DFT results

Formula; Symmetry; Theory; Result
monoclinic NaLi3Pa2Te6; C2/m; r2SCAN+rVV10 shifted to the HSE06 gap; "calculated offset of the absorption onset above the band gap 0.06 eV; direct-transition absorption onset at α = 10 × 10⁴ cm⁻¹ 2.93 eV; coefficient of direct absorption for 589 nm light 0.63 per μm; ideal solar cell efficiency for a 0.5 μm thick absorber with direct absorption only 25.0 %"
MgCo3MnO8; C2; r2SCAN+U shifted to the HSE06 gap; "calculated offset of the absorption onset above the band gap 0.12 eV; direct-transition absorption onset at α = 10 × 10⁴ cm⁻¹ 2.96 eV; coefficient of direct absorption for 589 nm light 0.00 per μm; ideal solar cell efficiency for a 0.5 μm thick absorber with direct absorption only 11.0 %"
triclinic C26H22Bi2Br6S4; P-1; r2SCAN shifted to the HSE06 gap+SOC; "calculated offset of the absorption onset above the band gap 0.03 eV; direct-transition absorption onset at α = 10 × 10⁴ cm⁻¹ 2.67 eV; coefficient of direct absorption for 589 nm light 0.00 per μm; ideal solar cell efficiency for a 0.5 μm thick absorber with direct absorption only 17.6 %"
orthorhombic Sc2TeSe2; Immm; r2SCAN+rVV10 shifted to the HSE06 gap; "calculated offset of the absorption onset above the band gap 0.74 eV; direct-transition absorption onset at α = 10 × 10⁴ cm⁻¹ 2.26 eV; coefficient of direct absorption for 589 nm light 2.0 per μm; ideal solar cell efficiency for a 0.5 μm thick absorber with direct absorption only 12.0 %"
orthorhombic AgSbOS; Pbcm; r2SCAN shifted to the HSE06 gap; "calculated offset of the absorption onset above the band gap 0.15 eV; direct-transition absorption onset at α = 10 × 10⁴ cm⁻¹ 2.60 eV; coefficient of direct absorption for 589 nm light 0.00 per μm; ideal solar cell efficiency for a 0.5 μm thick absorber with direct absorption only 14.2 %"
NaAgPdSe2; Cmc21; r2SCAN shifted to the HSE06 gap; "calculated offset of the absorption onset above the band gap 0.88 eV; direct-transition absorption onset at α = 10 × 10⁴ cm⁻¹ 1.78 eV; coefficient of direct absorption for 589 nm light 48 per μm; ideal solar cell efficiency for a 0.5 μm thick absorber with direct absorption only 7.4 %"
tetragonal SrCaZnN2; I4mm; r2SCAN shifted to the HSE06 gap; "calculated offset of the absorption onset above the band gap 0.70 eV; direct-transition absorption onset at α = 10 × 10⁴ cm⁻¹ 2.67 eV; coefficient of direct absorption for 589 nm light 0.082 per μm; ideal solar cell efficiency for a 0.5 μm thick absorber with direct absorption only 10.7 %"
rhombohedral CaRhF6; R-3; r2SCAN shifted to the HSE06 gap; "calculated offset of the absorption onset above the band gap 0.13 eV; direct-transition absorption onset at α = 10 × 10⁴ cm⁻¹ 2.38 eV; coefficient of direct absorption for 589 nm light 0.00 per μm; ideal solar cell efficiency for a 0.5 μm thick absorber with direct absorption only 5.3 %"
trigonal K3ScPu2O9; P-3m1; r2SCAN shifted to the HSE06 gap; "calculated offset of the absorption onset above the band gap 0.09 eV; direct-transition absorption onset at α = 10 × 10⁴ cm⁻¹ 3.39 eV; coefficient of direct absorption for 589 nm light 0.00 per μm; ideal solar cell efficiency for a 0.5 μm thick absorber with direct absorption only 11.6 %"
triclinic V7O13; P1; r2SCAN+U shifted to the HSE06 gap; "calculated offset of the absorption onset above the band gap 0.07 eV; direct-transition absorption onset at α = 10 × 10⁴ cm⁻¹ 1.41 eV; coefficient of direct absorption for 589 nm light 40 per μm; ideal solar cell efficiency for a 0.5 μm thick absorber with direct absorption only 30.3 %"
BaCuAmO2(BO3); P4bm; r2SCAN shifted to the HSE06 gap; "calculated offset of the absorption onset above the band gap 0.13 eV; direct-transition absorption onset at α = 10 × 10⁴ cm⁻¹ 2.66 eV; coefficient of direct absorption for 589 nm light 0.00 per μm; ideal solar cell efficiency for a 0.5 μm thick absorber with direct absorption only 10.9 %"
TlMgSbS3; P21/m; r2SCAN+rVV10 shifted to the HSE06 gap; "calculated offset of the absorption onset above the band gap 0.36 eV; direct-transition absorption onset at α = 10 × 10⁴ cm⁻¹ 2.87 eV; coefficient of direct absorption for 589 nm light 0.092 per μm; ideal solar cell efficiency for a 0.5 μm thick absorber with direct absorption only 13.8 %"
SrAg2NpBr8; P-1; r2SCAN+rVV10 shifted to the HSE06 gap; "calculated offset of the absorption onset above the band gap 0.03 eV; direct-transition absorption onset at α = 10 × 10⁴ cm⁻¹ 4.63 eV; coefficient of direct absorption for 589 nm light 2.0 per μm; ideal solar cell efficiency for a 0.5 μm thick absorber with direct absorption only 19.1 %"
rhombohedral K3PdRh3O8; R-3m; r2SCAN shifted to the HSE06 gap; "calculated offset of the absorption onset above the band gap 0.05 eV; direct-transition absorption onset at α = 10 × 10⁴ cm⁻¹ 2.21 eV; coefficient of direct absorption for 589 nm light 3.2 per μm; ideal solar cell efficiency for a 0.5 μm thick absorber with direct absorption only 21.3 %"
monoclinic Li3La2PuSe6; C2/m; r2SCAN+rVV10 shifted to the HSE06 gap; "calculated offset of the absorption onset above the band gap 0.51 eV; direct-transition absorption onset at α = 10 × 10⁴ cm⁻¹ 3.66 eV; coefficient of direct absorption for 589 nm light 0.00 per μm; ideal solar cell efficiency for a 0.5 μm thick absorber with direct absorption only 7.7 %"
Rb5LiO2Se; P4/mmm; r2SCAN+rVV10 shifted to the HSE06 gap; "calculated offset of the absorption onset above the band gap 0.34 eV; direct-transition absorption onset at α = 10 × 10⁴ cm⁻¹ 3.39 eV; coefficient of direct absorption for 589 nm light 0.00 per μm; ideal solar cell efficiency for a 0.5 μm thick absorber with direct absorption only 11.9 %"
monoclinic U2SnS6; C2/m; r2SCAN+rVV10 shifted to the HSE06 gap; "calculated offset of the absorption onset above the band gap 0.14 eV; direct-transition absorption onset at α = 10 × 10⁴ cm⁻¹ 1.79 eV; coefficient of direct absorption for 589 nm light 18 per μm; ideal solar cell efficiency for a 0.5 μm thick absorber with direct absorption only 27.4 %"
triclinic Cr2S3; P-1; r2SCAN shifted to the HSE06 gap; "calculated offset of the absorption onset above the band gap 0.27 eV; direct-transition absorption onset at α = 10 × 10⁴ cm⁻¹ 1.88 eV; coefficient of direct absorption for 589 nm light 17 per μm; ideal solar cell efficiency for a 0.5 μm thick absorber with direct absorption only 22.8 %"
tetragonal NaScTe4; P4/nbm; r2SCAN+rVV10 shifted to the HSE06 gap; "calculated offset of the absorption onset above the band gap 1.27 eV; direct-transition absorption onset at α = 10 × 10⁴ cm⁻¹ 1.77 eV; ideal solar cell efficiency for a 0.5 μm thick absorber with direct absorption only 2.0 %"
tetragonal Ra2PbO4; I4/mmm; r2SCAN shifted to the HSE06 gap; "calculated offset of the absorption onset above the band gap 0.65 eV; direct-transition absorption onset at α = 10 × 10⁴ cm⁻¹ 3.20 eV; coefficient of direct absorption for 589 nm light 0.00 per μm; ideal solar cell efficiency for a 0.5 μm thick absorber with direct absorption only 4.8 %"
orthorhombic Tl2AgBrCl3; Amm2; r2SCAN+rVV10 shifted to the HSE06 gap; "calculated offset of the absorption onset above the band gap 0.22 eV; direct-transition absorption onset at α = 10 × 10⁴ cm⁻¹ 1.19 eV; coefficient of direct absorption for 589 nm light 1.1 per μm; ideal solar cell efficiency for a 0.5 μm thick absorber with direct absorption only 22.8 %"
Ca2YAgTe4; P2/m; r2SCAN shifted to the HSE06 gap+SOC; "calculated offset of the absorption onset above the band gap 1.16 eV; direct-transition absorption onset at α = 10 × 10⁴ cm⁻¹ 2.66 eV; coefficient of direct absorption for 589 nm light 0.66 per μm; ideal solar cell efficiency for a 0.5 μm thick absorber with direct absorption only 12.5 %"
CsAgPdBr6; P312; r2SCAN+rVV10 shifted to the HSE06 gap; "calculated offset of the absorption onset above the band gap 0.05 eV; direct-transition absorption onset at α = 10 × 10⁴ cm⁻¹ 1.49 eV; coefficient of direct absorption for 589 nm light 0.00 per μm; ideal solar cell efficiency for a 0.5 μm thick absorber with direct absorption only 21.1 %"
rhombohedral Li4SrBi2; R-3m; r2SCAN shifted to the HSE06 gap+SOC; "calculated offset of the absorption onset above the band gap 0.59 eV; direct-transition absorption onset at α = 10 × 10⁴ cm⁻¹ 1.89 eV; coefficient of direct absorption for 589 nm light 28 per μm; ideal solar cell efficiency for a 0.5 μm thick absorber with direct absorption only 7.0 %"